With r2SCAN+rVV10, we obtain for Al<sub>3</sub>AsSe<sub>3</sub> in Cm, monoclinic a second-order elastic constant C<sub>46</sub> of 6.2 GPa.